| compound | space group | functional | remark | result |
|---|---|---|---|---|
| ScZrRu2Ge2 | P-62m, no. 189 | PBE | - | net moment 0.00 μB per formula unit |
| Zr3Pt2C2 | R-3m, no. 166 | r2SCAN | - | net moment 0.00 μB per formula unit |
| MgV6O7 | R3m, no. 160 | r²SCAN+U | - | net magnetic moment 0.00 μB/formula unit |
| LiBiS2 | Fd-3m, no. 227 | r2SCAN | - | magnetic moment 0.00 μB per formula unit |
| monoclinic YNiO3 perovskite | - | r²SCAN+U | - | net magnetic moment per formula unit 1.0 μB |
| YGe64 | P-43m | revTPSS | - | net moment 0.00 μB/formula unit |
| MgNi3C | Pm-3m | revPBE | - | net moment 0.00 μB/formula unit |
| LaZr2S4 | P2/m, no. 10 | r2SCAN | - | net moment per formula unit 0.00 μB |
| UIrSb | F-43m, no. 216 | HSE06 | another spin order may be lower | net magnetic moment 2.00 μB per formula unit |
| Pb8MnTi7O24 | P4mm | r2SCAN | the magnetic order is undecided | total magnetic moment 3.00 μB per formula unit |
| Li5ScCl8 | Cmmm, no. 65 | r2SCAN | - | net magnetic moment 0.00 μB/formula unit |
| Ba4Cu4Co2O4Se3S | Amm2, no. 38 | PBEsol | another spin order may be lower | net moment 4.04 μB/formula unit |
| RbPN2 | Fd-3m, no. 227 | r2SCAN | - | magnetic moment per formula unit 0.00 μB |
| Tl3NbO4 | I-43m, no. 217 | r2SCAN | - | magnetic moment 0.00 μB per formula unit |
| CoNi5 | P-6m2, no. 187 | HSE06 | - | total spin moment per formula unit 6.22 μB |
| AgCoP2Se6 | P2/c | r²SCAN+rVV10 | - | total spin moment 0.00 μB per formula unit |
| Zr2Ta3C3N | P3m1 | r2SCAN | - | total magnetic moment 0.00 μB/formula unit |
| Ba2GeVS6 | P-3m1 | r2SCAN | another spin order may be lower | total spin moment 1.0 μB per formula unit |
| La4NiTi2N7 | P4_2/mmc, no. 131 | PBEsol | - | magnetic moment 0.00 μB/formula unit |
| IrCu | Pm-3m, no. 221 | WC | doubtful; another spin order may be lower | total spin moment 0.52 μB/formula unit |
| MnAsPO6 | P312, no. 149 | PBE | another spin order may be lower | total spin moment per formula unit 5.00 μB |
| Mn8N | I4/mmm, no. 139 | r2SCAN | - | magnetic moment per formula unit 0.25 μB |
| BeCdSn2P4 | I-4 | r²SCAN+rVV10 | - | magnetic moment 0.00 μB per formula unit |
| Fe4Co5 | I4/mmm | HSE06 | doubtful: it relaxed to a cell whose proportions differ from the given one's by over 8% | total spin moment per formula unit 22.1 μB |
| Ag2C3Se3 | P-1, no. 2 | r2SCAN | - | magnetic moment per formula unit 0.00 μB |
| PtVO4 | I4_1md, no. 109 | r²SCAN+U | - | magnetic moment 0.00 μB per formula unit |
| BaZr4Tc3Sb | Cmmm | r2SCAN | - | total magnetic moment 0.00 μB/formula unit |
| Fe2Sb3As | Pm | r2SCAN | - | magnetic moment 0.91 μB/formula unit |
| Sc7P3 | P6_3mc, no. 186 | r2SCAN | - | magnetic moment 1.10 μB per formula unit |
| Lu5Co4Cu | P4/mmm, no. 123 | PBEsol | - | total spin moment 0.40 μB per formula unit |
| Co2NiAl | Fm-3m, no. 225 | LDA | another spin order may be lower | net magnetic moment 2.29 μB per formula unit |
| Pd3FeAg2 | P4/mmm | LDA | doubtful: it relaxed to a cell whose proportions differ from the given one's by over 8%; another spin order may be lower | magnetic moment 3.56 μB/formula unit |